compound & symmetry & theory & result \\
\hline
Li$_4$CoMn$_3$O$_8$ & C2/m & r2SCAN+U & unit-cell volume (Z = 2) 290.9 Å³; volume per atom 9.090 Å³ \\
NbPSe & Immm & DFT-PBEsol & unit-cell volume (Z = 4) 204.3 Å³ \\
Hf4AuGeC2 & P-6m2 & DFT-HSE06 & unit-cell volume 129.3 Å³; number of atoms in the cell 8; volume per atom 16.16 Å³ \\
Zr$_4$GaC$_2$S & P-6m2 & AM05 & unit-cell volume 126.4 Å³; number of formula units Z 1; volume per atom 15.79 Å³ \\
InGaPAs & Pmm2 & AM05 & unit-cell volume 97.50 Å³; number of atoms in the cell 4; volume per atom 24.37 Å³ \\
Li4I3Br & Pmn21 & r2SCAN+rVV10 & unit-cell volume (16 atoms) 480.8 Å³ \\
Au$_2$In$_3$Sn & P-4m2 & DFT-r2SCAN & unit-cell volume (6 atoms) 144.3 Å³ \\
Au3Ag & P-6m2 & PET-MAD-S 1.6 (machine-learned potential) & unit-cell volume 70.98 Å³; number of atoms in the cell 4 \\
Ti$_4$Si$_3$GeSe$_4$ & I-42m & DFT-r2SCAN & unit-cell volume (24 atoms) 402.1 Å³; volume per atom 16.76 Å³ \\
RhAgCuAl & F-43m & DFT-PBEsol & unit-cell volume (16 atoms) 224.3 Å³ \\
RbPrZnSe3 & Cmcm & DFT-r2SCAN & unit-cell volume 740.4 Å³; number of formula units Z 4 \\
ScOs2 & P63/mmc & MS2 & unit-cell volume (12 atoms) 195.5 Å³ \\
In$_5$Al$_3$N$_8$ & P3m1 & MACE-MPA-0 (machine-learned potential) & unit-cell volume (16 atoms) 223.6 Å³ \\
Pb$_2$Sn$_4$CdHgTe$_8$ & Fmmm & SG4 & unit-cell volume (64 atoms) 1935 Å³ \\
Cs$_5$CuBi$_2$ & R-3m & DFT-r2SCAN & unit-cell volume (hexagonal axes, 24 atoms) 1125 Å³; volume per atom 46.87 Å³ \\
TiAl$_2$ & P6$_4$22 & DFT-HSE06 & unit-cell volume (Z = 3) 150.6 Å³ \\
SrTi2HfO6 & P-6m2 & PET-OMat-S (machine-learned potential) & unit-cell volume 137.4 Å³; number of atoms in the cell 10 \\
Tl$_2$Cu$_2$SnTe$_4$ & Fmm2 & r2SCAN+rVV10 & unit-cell volume 1021 Å³; number of atoms in the cell 36 \\
Rb2SrZnBi2 & I-4m2 & DFT-HSE06 & unit-cell volume (Z = 2) 541.0 Å³; volume per atom 45.08 Å³ \\
MgAgP & Fddd & r2SCAN+rVV10 & unit-cell volume (48 atoms) 983.0 Å³; volume per atom 20.48 Å³ \\
SrSiO3 & Pm-3m & DFT-HSE06 & unit-cell volume 48.58 Å³; number of atoms in the cell 5 \\
ThCa$_2$I$_6$ & P3m1 & r2SCAN+rVV10 & unit-cell volume (9 atoms) 347.2 Å³ \\
PdNi$_4$ & I4/m & SevenNet-l3i5 (machine-learned potential) & unit-cell volume (Z = 2) 118.4 Å³; volume per atom 11.84 Å³ \\
BBi & P-1 & r2SCAN+rVV10 & unit-cell volume (72 atoms) 1580 Å³; volume per atom 21.94 Å³ \\
KMgAsO$_4$ & P2$_1$ & DFT-r2SCAN & unit-cell volume 437.4 Å³; number of formula units Z 4; volume per atom 15.62 Å³ \\
BaSrW$_2$O$_8$ & I-4m2 & DFT-r2SCAN & unit-cell volume 435.3 Å³; number of formula units Z 2 \\
Be$_2$Si$_2$PAs$_3$ & C2 & DFT-HSE06 & unit-cell volume 291.2 Å³; number of formula units Z 2 \\
hexagonal MoP & - & DFT-PBE & unit-cell volume 29.11 Å³; number of atoms in the cell 2; volume per atom 14.55 Å³ \\
LiNbIrGa & F-43m & DFT (LDA) & unit-cell volume 221.2 Å³; number of formula units Z 4; volume per atom 13.82 Å³ \\
SrPtGe$_3$ & I4mm & SevenNet-0 (machine-learned potential) & unit-cell volume 212.5 Å³; number of formula units Z 2; volume per atom 21.25 Å³ \\
Ga$_3$Al$_3$As$_4$Sb$_2$ & Cm & PET-OMat-S (machine-learned potential) & unit-cell volume 618.9 Å³; number of atoms in the cell 24 \\
CsAgCu$_2$S$_2$ & C2/m & DFT-r2SCAN & unit-cell volume 344.3 Å³; number of atoms in the cell 12 \\